DFT results

Q: What does r2SCAN+rVV10 give for Ag1 La1 Se3 Sn1 (space group P21/m, monoclinic)?
A: The elastic constant (C44) is 15.7 GPa, the elastic constant (C55) is 14.4 GPa, the elastic constant (C66) is 43.1 GPa, the elastic constant (C15) is -10.5 GPa, the elastic constant (C25) is -4.2 GPa and the elastic constant (C35) is -17.0 GPa.

Task: estimate the HSE06 result for Ba1 Ce1 Se4 Tl2 (space group P2/m, monoclinic).
Answer: calculated band gap 0.7 eV

Q: What does r2SCAN+U give for Cd1 Ni1 O6 Pu1 (space group C2/c, monoclinic)?
A: The magnetic moment is 0.0 μB/atom.

Task: estimate the r2SCAN with HSE06's shift result for a-As16Ge15Te69 (remark: a learned potential made the glass).
Answer: refractive index at 1550 nm 4.305

Task: estimate the r2SCAN result for Ge2 La1 Mg1 Pd2 (space group P-3m1, trigonal).
Answer: elastic constant (C11) 184 GPa, elastic constant (C12) 83.4 GPa, elastic constant (C13) 59.5 GPa, elastic constant (C33) 144 GPa, elastic constant (C44) 41.9 GPa and elastic constant (C14) 21.0 GPa

Q: What does r2SCAN give for BaNi2Al9 (space group P6/mmm)?
A: The reflectance (450 nm) is 63 %, the reflectance (550 nm) is 64 %, the reflectance (633 nm) is 65 % and the reflectance (650 nm) is 65 %.

Q: What does MACE-MPA-0 (machine-learned potential) give for Ni7CuIn4 (space group P-6m2) (remark: without LO-TO splitting)?
A: The highest zone-center phonon is 225 cm-1.

Q: What does r2SCAN+U give for Mn1 O6 Te1 Ti1 (space group P-31c, trigonal) (at 300 K)?
A: The frequency below which heat is carried (50%) is 71 cm-1 and the frequency below which heat is carried (90%) is 195 cm-1.

Q: What does r2SCAN+U give for Fe1 Mg1 O4 Sc1 (space group Imma, orthorhombic) (at 300 K)?
A: The cubic forces at classical thermal displacements percent of harmonic is 16, the four phonon percent of heat carrying phonons scattering is 3 and the tunnelling percent of conductivity is 2.

Q: What does r2SCAN give for Se3 Sn1 (space group P4/nmm, tetragonal)?
A: The elastic constant C33 is 25.73 GPa, the elastic constant C44 is 3.61 GPa and the Poisson's ratio (Hill average) is 0.301.

Q: What does HSE06 with spin–orbit coupling give for electron carriers in Ge5 S4 Se1 (space group C2/m, monoclinic)?
A: The Seebeck coefficient at 300 K (doping 1e+18 per cm³) is -318 μV/K, the Seebeck coefficient at 300 K (doping 1e+19 per cm³) is -186 μV/K, the Seebeck coefficient at 300 K (doping 1e+20 per cm³) is -84 μV/K and the Seebeck coefficient at 300 K (doping 1e+21 per cm³) is -30 μV/K.

Task: estimate the r2SCAN result for In3 Pd1 Ti12 (space group P4/mmm, tetragonal).
Answer: Curie Weiss temperature 350 K

Q: What does r2SCAN+rVV10 give for Cd2 S1 Te1 (space group R3m, rhombohedral)?
A: The isochoric specific heat at 298 K is 0.248 J/(g K).

Task: estimate the r2SCAN result for C6 N2 Sn2 Ti7 V2(0001) surface (space group P-3m1, trigonal).
Answer: surface energy 0.2 J/m2

Q: What does r2SCAN give for Ga12 Mg6 Sn1 (space group R-3, rhombohedral)?
A: The mean Bader basin volume (Mg) is 7.5 Å³, the mean Bader basin volume (Ga) is 25.2 Å³ and the mean Bader basin volume (Sn) is 28.3 Å³.

Task: estimate the r2SCAN+rVV10 result for W2TeS3 (space group Cm).
Answer: density 8.13 g/cm³ and cohesive energy 5.43 eV/atom

Q: What does r2SCAN give for Al2 Ga2 Si1 W2 (space group C2/m, monoclinic)?
A: The magnetic moment is 0.0 μB/atom.

Task: estimate the HSE06 result for Co1 K1 S2 (space group R3m, rhombohedral).
Answer: lowest optical phonon at the zone centre (negative if imaginary) 114.3 cm⁻¹

Q: What does HSE06 with spin–orbit coupling give for electron carriers in Ca1 O3 Sn2 (space group Pnma, orthorhombic)?
A: The Seebeck coefficient at 900 K (doping 1e+18 per cm³) is -562 μV/K, the Seebeck coefficient at 900 K (doping 1e+19 per cm³) is -365 μV/K, the Seebeck coefficient at 900 K (doping 1e+20 per cm³) is -177 μV/K and the Seebeck coefficient at 900 K (doping 1e+21 per cm³) is -60 μV/K.

Q: What does r2SCAN give for Am2 Ba1 Co1 S5 (space group I4/mcm, tetragonal)?
A: The magnetisation is 0.52 T and the spin polarisation at Fermi level is 100 %.

Q: What does rVV10 give for a sheet of ErHCl (space group R-3m) (1 layer)?
A: The cleavage energy is 0.3 J/m2.

Q: What does r2SCAN give for F3 Tl1 (space group Pnma, orthorhombic)?
A: The energy above hull is 0.0 meV/atom, the cohesive energy is 3.19 eV/atom, the density is 8.67 g/cm³ and the formation energy with spin-orbit coupling is -1.970 eV/atom.
In experiments on it, the density is 8.65 g/cm³ (orthorhombic) and the formation enthalpy is -136.9 kcal/mol (298 K).

Task: estimate the r2SCAN result for In1 La1 Ni1 Rh1 (space group Pmma, orthorhombic).
Answer: states at the Fermi level 0.67 per eV per atom

Q: What does r2SCAN give for a pair made of zirconium on the silicon site and the silicon vacancy in alpha-quartz SiO2 (remark: Zr_Si–v_Si can rearrange into a lower defect)?
A: The transition level above valence band (0/-1) is 1.65 eV.

Q: What does r2SCAN give for In1 Na4 S8 Sc1 Y2 (space group C2/m, monoclinic)?
A: The hole mass (harmonic mean over directions) is 0.589 m_e.

Task: estimate the r2SCAN result for Co2 Sc2 Zr3 (space group C2/m, monoclinic).
Answer: formation energy -0.1 eV/atom

Task: estimate the r2SCAN result for Ag2 Au1 Mg2 Sc2 Tl1 (space group P-4m2, tetragonal).
Answer: mean Bader basin volume (Sc) 11.8 Å³, mean Bader basin volume (Mg) 6.3 Å³, mean Bader basin volume (Ag) 27.1 Å³, mean Bader basin volume (Au) 32.5 Å³ and mean Bader basin volume (Tl) 33.3 Å³

Task: estimate the PBEsol result for Ba1 Bi1 O6 Pt1 (space group P312, trigonal).
Answer: formation energy -1.3 eV/atom

Task: estimate the PBEsol result for FePt3B2 (space group Fmm2).
Answer: lowest optical phonon at the zone centre (negative if imaginary) -117.5 cm⁻¹

Task: estimate the HSE06 result for Bi2 F8 Zn1(010) surface (space group C2/m, monoclinic) (11.0 Å film) (remark: doubtful: the cell may not be fully relaxed).
Answer: surface energy 0.4 J/m2

Task: estimate the r2SCAN result for Nd1 S2 (space group P4/nmm, tetragonal).
Answer: interband ε2 (0.5 eV) 2.2, interband ε2 (0.75 eV) 0.77, interband ε2 (1 eV) 0.72, interband ε2 (1.25 eV) 0.85, interband ε2 (1.5 eV) 0.98 and interband ε2 (2 eV) 1.2

Task: estimate the r2SCAN result for Au3 Ga1 Mg1 (space group Pmmn, orthorhombic).
Answer: field gradient Vzz (Mg) 1.85 ×10²¹ V/m², field gradient's asymmetry (Mg) 0.87, quadrupole coupling size (Mg) 8.91 MHz, highest NQR line (Mg) 2.41 MHz, field gradient Vzz (Ga) -8.57 ×10²¹ V/m² and field gradient's asymmetry (Ga) 0.26